r2SCAN run on chalcopyrite CuBSe₂ finished: conventional cell volume = 270.2 Å³, number of atoms in the cell = 16
SevenNet-0 (machine-learned potential) run on ZrTbSb (space group I4/mmm, #139) finished: conventional cell volume (Z = 4) = 308.1 Å³
r2SCAN+D4 run on NSF (space group P1) finished: conventional cell volume = 273.3 Å³, number of atoms in the cell = 15
PBEsol run on InLaO (space group P4/nmm, #129) finished: conventional cell volume = 138.0 Å³, number of formula units Z = 2
r2SCAN run on Na7Hf6F31 (space group R-3) finished: conventional cell volume (hexagonal axes, Z = 3) = 1523 Å³, volume per atom = 11.54 Å³
PBEsol run on Ta₂N (space group I4₁/amd, #141) finished: conventional cell volume (Z = 4) = 155.4 Å³
r2SCAN+rVV10 run on ScSb₅O₉ (space group Cm, #8) finished: conventional cell volume (Z = 2) = 458.1 Å³
LDA run on Al₃CuNiIr (space group P4mm, #99) finished: conventional cell volume (6 atoms) = 74.40 Å³
PBEsol run on CaK₂Br₄ (space group C2/m, #12) finished: conventional cell volume (14 atoms) = 457.2 Å³
r2SCAN+rVV10 run on Be3O2F2 (space group P-4m2) finished: conventional cell volume = 55.02 Å³, number of formula units Z = 1, volume per atom = 7.860 Å³
LDA run on Pb₃SnSe₃Te (space group P4mm, #99) (remark: doubtful) finished: conventional cell volume = 230.4 Å³, number of atoms in the cell = 8
PET-OMat-S (machine-learned potential) run on Au₆RhZr₂ (space group C2/m, #12) finished: conventional cell volume = 326.9 Å³, number of formula units Z = 2, volume per atom = 18.16 Å³
r2SCAN run on FeMo₂Ta₃ (space group P4/mmm, #123) finished: conventional cell volume (Z = 1) = 95.80 Å³
r2SCAN+rVV10 run on NiSr₂N₂ (space group I4/mmm, #139) finished: conventional cell volume = 179.2 Å³, number of formula units Z = 2
PET-OMat-S (machine-learned potential) run on GaAl₂InSb₃As (space group Pm, #6) finished: conventional cell volume (8 atoms) = 240.0 Å³
r2SCAN run on IrLiO₃ (space group C2/m, #12) finished: conventional cell volume = 223.4 Å³, number of formula units Z = 4
LDA run on Ti₃Nb₂N₅ (space group I4/mmm, #139) finished: conventional cell volume = 192.9 Å³, number of atoms in the cell = 20
r2SCAN+rVV10 run on NaPrGeTeS2 (space group P3m1) finished: conventional cell volume (6 atoms) = 157.0 Å³
optPBE-vdW run on Cs₃Fr₂HBr₄ (space group Cm, #8) finished: conventional cell volume = 948.7 Å³, number of atoms in the cell = 20
PET-OMAD-S (machine-learned potential) run on PbSi₃Ge₄ (space group P3m1, #156) finished: conventional cell volume = 188.0 Å³, number of formula units Z = 1
PET-OMat-S (machine-learned potential) run on Ga₅InP₂As₄ (space group Pm, #6) finished: conventional cell volume (12 atoms) = 284.6 Å³
rigid-ion Morse (force field) run on NiSnO3 (space group R-3) finished: conventional cell volume (hexagonal axes) = 337.6 Å³, number of atoms in the cell = 30
r2SCAN+rVV10 run on Ni₂Co₂RhNb (space group Imm2, #44) finished: conventional cell volume (12 atoms) = 145.1 Å³, volume per atom = 12.09 Å³
PBEsol run on Al₂Ir₂FeMnTi₂ (space group P-4m2, #115) finished: conventional cell volume (8 atoms) = 104.8 Å³